Computed values

DFT (PBEsol) run on orthorhombic ScPtCu (space group Cmcm, #63) finished: conventional cell volume = 192.5 Å³, number of atoms in the cell = 12
PET-OMAD-S (machine-learned potential) run on rhombohedral LaYPS (space group R3m, #160) finished: unit cell volume (hexagonal axes, Z = 3) = 281.2 Å³
DFT (PBEsol) run on ScAl3N4 (space group P3m1) finished: unit cell volume = 90.75 Å³, number of formula units Z = 1
DFT (PBEsol) run on tetragonal BaPbHf2O6 (space group P4/mmm, #123) finished: cell volume V = 141.3 Å³, number of atoms in the cell = 10
hybrid DFT (HSE06) run on hexagonal Hf6SnBi2 (space group P-62m, #189) finished: unit cell volume = 205.3 Å³, number of formula units Z = 1, volume per atom = 22.81 Å³
DFT (PBEsol) run on orthorhombic Cs2AgAuBr5Cl (space group Fmm2, #42) finished: cell volume = 1278 Å³, number of formula units Z = 4
DFT (PBEsol) run on tetragonal MoFe2Pt3 (space group P4/mmm, #123) finished: cell volume V (Z = 1) = 83.53 Å³
DFT (r2SCAN) run on monoclinic BaBiF7 (space group P2_1/c, #14) finished: unit cell volume (Z = 4) = 553.7 Å³